DFT results

GaNa5Ge2 in P2_1/m, hole transport
functional: HSE06+SOC
S at carrier concentration 1e+18 cm⁻³ and T = 900 K: -174 μV/K
S at carrier concentration 1e+19 cm⁻³ and T = 900 K: 23 μV/K
S at carrier concentration 1e+20 cm⁻³ and T = 900 K: 327 μV/K
S at carrier concentration 1e+21 cm⁻³ and T = 900 K: 165 μV/K